Computed values

Calculations on SnAl6In2Sb7 in #44 (mid pair) with GGA-PBEsol (remark: doubtful: the reference from which the result counts may be unsound) yield a pair interaction energy (negative = attractive) of -0.152 eV.
With GGA-PBEsol, we obtain for Ta2Al2Mg4SeN7 in #9 (mid pair) a pair interaction energy (negative = attractive) of -0.829 eV.
With GFN1-xTB (tight binding), we obtain for Pb7CaSe8 in #123 (two widely spaced dopants) a pair interaction energy (negative = attractive) of -0.010 eV.
With PET-OMat-S (machine-learned potential), we obtain for Cu5Si10Ge2P13 in Cm (far pair) a pair interaction energy (negative = attractive) of -0.109 eV.
With HSE06 hybrid DFT, we obtain for InGa7AsP7 in Pm (middle pair) (remark: doubtful: the cells may differ in a second way, such as a distortion that only some of them made, so their differences needn't come from the stated change) a pair interaction energy (negative = attractive) of 0.093 eV.
With r²SCAN+rVV10, we obtain for Pt2Sn4Ta2PSe15 in #8 (small pair separation) (remark: doubtful: the reference from which the result counts may be unsound) a pair interaction energy (negative = attractive) of -0.176 eV.